First-principles data

## SnPd6MgB (space group F-43m)
a learned potential, Reuss's bound at 300 K, on a structure that the potential relaxed and DFT didn't results
Reuss bulk modulus at 300 K by a learned potential: 160.4 GPa